rhombohedral GaCuSTe in R3m, +2% uniaxial strain along [0001] by DFT (PBEsol) -> lowest q = 0 optical phonon frequency ν$_{opt}$ (minus sign if imaginary) 50.24 cm⁻¹
cubic Mo$_{3}$Ni intermetallic in Pm-3m by MACE-MPA-0 (machine-learned potential) -> lowest q = 0 optical phonon frequency ν$_{opt}$ (minus sign if imaginary) 119.5 cm⁻¹
hexagonal niobium monophosphide (NbP) in P-6m2, -1.5% biaxial strain in the (10-10) plane by optB88-vdW -> lowest q = 0 optical phonon frequency ν$_{opt}$ (minus sign if imaginary) 333.6 cm⁻¹
YNbSi2 in Pmn21 by PET-MAD-S 1.6 (machine-learned potential) -> lowest q = 0 optical phonon frequency ν$_{opt}$ (minus sign if imaginary) 124.2 cm⁻¹
rhombohedral yttrium thallium sulfide YTlS$_{2}$ in R-3m by DFT (PBEsol) -> lowest q = 0 optical phonon frequency ν$_{opt}$ (minus sign if imaginary) 50.79 cm⁻¹, κ$_{l}$,avg (300 K) 2.196 W/m-K, 300 K lattice thermal conductivity (LTC) transverse to the c axis 2.487 W/m-K, c-axis lattice thermal conductivity at 300 K 1.611 W/m-K, isotopically pure lattice thermal conductivity κ$_{pure}$ at 300 K, averaged over x, y and z 2.204 W/m-K
orthorhombic AuCuSn$_{2}$ intermetallic in Pnnm by PET-MAD-S 1.6 (machine-learned potential) -> lowest q = 0 optical phonon frequency ν$_{opt}$ (minus sign if imaginary) 31.38 cm⁻¹
tetragonal hafnium tantalum carbide HfTaC$_{2}$ in P4/mmm by PET-OMat-S (machine-learned potential) -> lowest q = 0 optical phonon frequency ν$_{opt}$ (minus sign if imaginary) 159.1 cm⁻¹
alpha-elemental magnesium by DFT (PBE) -> lowest q = 0 optical phonon frequency ν$_{opt}$ (minus sign if imaginary) 158.6 cm⁻¹